First-principles data

Q: What does r²SCAN give for the Co-Ru-Ga compound Co2RuGa3 (space group No. 123)?
A: The cobalt 3d occupation number per atom is 8.0, the band center ε_3d − EF of occupied Co states is -1.82 eV, the ruthenium 4d occupation number per atom is 7.5, the band center ε_4d − EF of occupied Ru states is -2.23 eV, the gallium 4s occupation number per atom is 1.0 and the band center ε_4s − EF of occupied Ga states is -7.70 eV.

Task: estimate the r²SCAN result for cotunnite-type H2Sr.
Answer: hydrogen 1s occupation number per atom 1.6 and occupied H 1s band center relative to the valence band maximum -1.15 eV

Q: What does r²SCAN give for Ca2GeRu2Si (space group No. 99)?
A: The silicon 3p occupation number per atom is 3.1 and the band center ε_3p − EF of occupied Si states is -3.09 eV.

Q: What does r²SCAN give for ScIr2Ga (space group Fm-3m)?
A: The gallium 4p occupation number per atom is 2.4 and the band center ε_4p − EF of occupied Ga states is -4.59 eV.

Task: estimate the r²SCAN+rVV10 result for As7ClCuPS7 (space group No. 14).
Answer: copper 3d occupation number per atom 9.7, occupied Cu 3d band center relative to the valence band maximum -1.41 eV, arsenic 4s occupation number per atom 1.8, occupied As 4s band center relative to the valence band maximum -9.85 eV, arsenic 4p occupation number per atom 3.0 and phosphorus 3p occupation number per atom 3.1

Q: What does r²SCAN+rVV10 give for Cl5NSr4 (space group No. 12)?
A: The nitrogen 2p occupation number per atom is 4.9, the occupied N 2p band center relative to the valence band maximum is -0.31 eV, the chlorine 3p occupation number per atom is 5.7 and the occupied Cl 3p band center relative to the valence band maximum is -3.89 eV.

Task: estimate the r²SCAN result for the La-Zn-In compound La14ZnIn (space group No. 123).
Answer: lanthanum 5d occupation number per atom 2.3, band center ε_5d − EF of occupied La states -0.92 eV, lanthanum 4f occupation number per atom 0.1, band center ε_4f − EF of occupied La states -0.61 eV, zinc 3d occupation number per atom 10 and band center ε_3d − EF of occupied Zn states -6.66 eV

Task: estimate the r²SCAN result for ScZn2Si2 (space group C2/m).
Answer: scandium 3d occupation number per atom 2.0, band center ε_3d − EF of occupied Sc states -2.32 eV, zinc 3d occupation number per atom 9.9, band center ε_3d − EF of occupied Zn states -7.99 eV, silicon 3p occupation number per atom 3.6 and band center ε_3p − EF of occupied Si states -3.60 eV

Task: estimate the r²SCAN+rVV10 result for the silver tin telluride AgSn3Te4 (space group No. 13).
Answer: silver 4d occupation number per atom 9.9, band center ε_4d − EF of occupied Ag states -4.21 eV, tin 5s occupation number per atom 1.8, band center ε_5s − EF of occupied Sn states -6.40 eV, tin 5p occupation number per atom 2.0 and tellurium 5s occupation number per atom 1.8

Q: What does r²SCAN give for the Y-Pd-Cu compound Y2PdCu2 (space group No. 12)?
A: The yttrium 4d occupation number per atom is 2.1, the band center ε_4d − EF of occupied Y states is -2.22 eV, the palladium 4d occupation number per atom is 9.4, the band center ε_4d − EF of occupied Pd states is -3.55 eV, the copper 3d occupation number per atom is 9.7 and the band center ε_3d − EF of occupied Cu states is -3.17 eV.

Q: What does r²SCAN give for the lanthanum magnesium gold silicide La3Mg2Au2Si4 (space group No. 71)?
A: The silicon 3p occupation number per atom is 3.4 and the band center ε_3p − EF of occupied Si states is -2.69 eV.

Q: What does r²SCAN give for the calcium technetium oxide Ca3TcO6 (space group No. 148)?
A: The technetium 4d occupation number per atom is 4.3, the occupied Tc 4d band center relative to the valence band maximum is -5.55 eV, the oxygen 2p occupation number per atom is 5.1 and the occupied O 2p band center relative to the valence band maximum is -3.38 eV.

Q: What does r²SCAN+rVV10 give for the potassium uranium zirconium sulfide K4U3ZrS8 (space group No. 166)?
A: The sulfur 3p occupation number per atom is 4.7 and the band center ε_3p − EF of occupied S states is -4.22 eV.

Task: estimate the r²SCAN result for the barium magnesium silver arsenide BaMgAgAs2 (space group No. 119).
Answer: barium 5p occupation number per atom 6.0, band center ε_5p − EF of occupied Ba states -13.54 eV, silver 4d occupation number per atom 9.8, band center ε_4d − EF of occupied Ag states -4.67 eV, arsenic 4s occupation number per atom 1.8 and band center ε_4s − EF of occupied As states -10.47 eV

Q: What does r²SCAN+rVV10 give for the potassium lithium uranium selenide KLi3U2Se6 (space group No. 12)?
A: The potassium 3p occupation number per atom is 6.0, the band center ε_3p − EF of occupied K states is -13.72 eV, the uranium 6d occupation number per atom is 2.4, the uranium 5f occupation number per atom is 2.9, the band center ε_5f − EF of occupied U states is -1.08 eV and the selenium 4p occupation number per atom is 4.7.

Task: estimate the r²SCAN+rVV10 result for C18H16Cl2N2O10 (space group P-1).
Answer: nitrogen 2p occupation number per atom 1.8, occupied N 2p band center relative to the valence band maximum -8.39 eV, chlorine 3p occupation number per atom 5.0 and occupied Cl 3p band center relative to the valence band maximum -3.57 eV

Task: estimate the r²SCAN result for GeMg2SiSr2 (space group No. 187).
Answer: germanium 4s occupation number per atom 1.7, occupied Ge 4s band center relative to the valence band maximum -8.15 eV, germanium 4p occupation number per atom 4.5, occupied Ge 4p band center relative to the valence band maximum -1.74 eV, silicon 3p occupation number per atom 4.4 and occupied Si 3p band center relative to the valence band maximum -1.76 eV

Q: What does r²SCAN give for the Yb-Cd-Pb compound Yb2CdPb (space group No. 225)?
A: The lead 6s occupation number per atom is 1.4, the band center ε_6s − EF of occupied Pb states is -9.15 eV, the lead 6p occupation number per atom is 3.0 and the band center ε_6p − EF of occupied Pb states is -2.31 eV.

Task: estimate the r²SCAN result for YPdZn (space group Cmcm).
Answer: yttrium 4d occupation number per atom 2.2, band center ε_4d − EF of occupied Y states -2.17 eV, palladium 4d occupation number per atom 9.4, band center ε_4d − EF of occupied Pd states -3.49 eV, zinc 3d occupation number per atom 10 and band center ε_3d − EF of occupied Zn states -7.36 eV

Task: estimate the r²SCAN+rVV10 result for C15H23NO5 (space group P1).
Answer: nitrogen 2p occupation number per atom 3.7 and occupied N 2p band center relative to the valence band maximum -6.77 eV

Task: estimate the r²SCAN result for MgCo6As2P2 (space group Amm2).
Answer: phosphorus 3p occupation number per atom 3.8 and band center ε_3p − EF of occupied P states -5.18 eV

Q: What does r²SCAN give for the Sc-Hf-Ru compound Sc2HfRu3 (space group No. 123)?
A: The scandium 3d occupation number per atom is 1.8, the band center ε_3d − EF of occupied Sc states is -1.76 eV, the hafnium 5d occupation number per atom is 2.9, the band center ε_5d − EF of occupied Hf states is -2.44 eV, the ruthenium 4d occupation number per atom is 7.5 and the band center ε_4d − EF of occupied Ru states is -1.82 eV.

Q: What does r²SCAN+rVV10 give for the bismuth hafnium sulfide Bi2HfS5 (space group No. 63)?
A: The bismuth 6s occupation number per atom is 1.9, the occupied Bi 6s band center relative to the valence band maximum is -10.10 eV, the bismuth 6p occupation number per atom is 2.1, the hafnium 5d occupation number per atom is 2.6, the sulfur 3p occupation number per atom is 4.7 and the occupied S 3p band center relative to the valence band maximum is -2.53 eV.

Q: What does r²SCAN give for LaORuSb (space group No. 129)?
A: The lanthanum 5d occupation number per atom is 1.4, the band center ε_5d − EF of occupied La states is -4.18 eV, the lanthanum 4f occupation number per atom is 0.2, the band center ε_4f − EF of occupied La states is -3.36 eV, the ruthenium 4d occupation number per atom is 7.6 and the band center ε_4d − EF of occupied Ru states is -1.94 eV.

Q: What does r²SCAN+rVV10 give for Ba4BiAsBr2 (space group P2/m)?
A: The barium 5p occupation number per atom is 6.0, the occupied Ba 5p band center relative to the valence band maximum is -13.45 eV, the bismuth 6s occupation number per atom is 1.8, the occupied Bi 6s band center relative to the valence band maximum is -9.09 eV, the bismuth 6p occupation number per atom is 5.0 and the occupied Bi 6p band center relative to the valence band maximum is -0.59 eV.

Q: What does r²SCAN give for FrO6TaTe (space group No. 149)?
A: The tantalum 5d occupation number per atom is 2.3, the occupied Ta 5d band center relative to the valence band maximum is -3.34 eV, the tellurium 5s occupation number per atom is 0.7, the occupied Te 5s band center relative to the valence band maximum is -8.91 eV, the tellurium 5p occupation number per atom is 1.2 and the occupied Te 5p band center relative to the valence band maximum is -5.07 eV.

Task: estimate the r²SCAN result for the gold gallium tin antimonide Au4GaSn2Sb (space group No. 10).
Answer: gold 5d occupation number per atom 9.6, band center ε_5d − EF of occupied Au states -4.89 eV, gallium 4s occupation number per atom 1.6, band center ε_4s − EF of occupied Ga states -5.86 eV, gallium 4p occupation number per atom 2.0 and band center ε_4p − EF of occupied Ga states -3.77 eV

Task: estimate the r²SCAN result for the La-Ag-Al compound La2AgAl2 (space group No. 12).
Answer: aluminum 3p occupation number per atom 2.2 and band center ε_3p − EF of occupied Al states -2.12 eV

Task: estimate the r²SCAN+rVV10 result for the La-Co-Bi compound La3CoBi (space group No. 65).
Answer: lanthanum 5d occupation number per atom 2.3, band center ε_5d − EF of occupied La states -1.88 eV, lanthanum 4f occupation number per atom 0.2, band center ε_4f − EF of occupied La states -1.37 eV, cobalt 3d occupation number per atom 7.9 and band center ε_3d − EF of occupied Co states -1.88 eV

Q: What does r²SCAN give for Ti3Sb2(PO4)6 (space group R3)?
A: The titanium 3d occupation number per atom is 1.9, the occupied Ti 3d band center relative to the valence band maximum is -4.26 eV, the antimony 5s occupation number per atom is 1.7, the occupied Sb 5s band center relative to the valence band maximum is -6.13 eV, the antimony 5p occupation number per atom is 1.4 and the occupied Sb 5p band center relative to the valence band maximum is -4.31 eV.

Q: What does r²SCAN give for Zr2Fe2Ge2C (space group C2/m)?
A: The germanium 4p occupation number per atom is 3.1, the band center ε_4p − EF of occupied Ge states is -3.94 eV, the carbon 2p occupation number per atom is 3.4 and the band center ε_2p − EF of occupied C states is -4.30 eV.

Q: What does r²SCAN give for Ba5N6Si2 (space group No. 15)?
A: The barium 5p occupation number per atom is 5.9, the occupied Ba 5p band center relative to the valence band maximum is -12.44 eV, the silicon 3p occupation number per atom is 1.2, the occupied Si 3p band center relative to the valence band maximum is -3.56 eV, the nitrogen 2p occupation number per atom is 4.6 and the occupied N 2p band center relative to the valence band maximum is -1.78 eV.